Computed values

BaCuSnSb [Cmcm] by r²SCAN+rVV10 -> imaginary part of the interband dielectric function at 3 eV 10, imaginary part of the interband dielectric function at 5 eV 7.9